First-principles data

[PBE] NaMgLaMoO6 [#216]: unit cell volume = 487.8 Å³, number of atoms in the cell = 40, volume per atom = 12.20 Å³
[MS2] K3Cu3Th2S7 [#63]: unit cell volume (60 atoms) = 1400 Å³
[HSE06] MgTi4AlC2 [#187]: unit cell volume (8 atoms) = 115.7 Å³
[PBE+D3(BJ)] SbNbO4 [#31]: unit cell volume (Z = 2) = 183.3 Å³, volume per atom = 15.27 Å³
[PBEsol] PbCd4Te2Se3 [Cm]: unit cell volume (Z = 2) = 632.5 Å³
[r2SCAN] Y2Ni2GeSi [P-6m2]: unit cell volume (6 atoms) = 110.5 Å³
[r2SCAN] Ba2Tl3Sn [#156]: unit cell volume (6 atoms) = 218.0 Å³
[r²SCAN+U] Mn2MoO6 [#149]: unit cell volume (9 atoms) = 97.83 Å³, volume per atom = 10.87 Å³
[r2SCAN] Y4NiPd3Si2 [#8]: unit cell volume (20 atoms) = 390.8 Å³
[r2SCAN] TlIrF8 [#2]: unit cell volume (Z = 1) = 145.7 Å³, volume per atom = 14.57 Å³
[r2SCAN] Cs2CaTa2O7 [#44]: unit cell volume = 387.1 Å³, number of formula units Z = 2, volume per atom = 16.13 Å³
[MACE-MPA-0 (machine-learned potential)] LaAu2Sn2 [#139]: unit cell volume (10 atoms) = 250.6 Å³